Compound; Symmetry; Functional; Enthalpy of formation [eV per atom]
elpasolite Cs2LiLaCl6; Fm-3m; r²SCAN+rVV10; -2.53
Ga1 Li1 Pd1 Ti1; No. 216; PET-OMAD-S (machine-learned potential); -0.57
Cu1 Mo1 Pt2; No. 123; DFT (r2SCAN); -0.31
ordered YCuGe₀.₅Si₀.₅; No. 187; DFT (r2SCAN); -0.75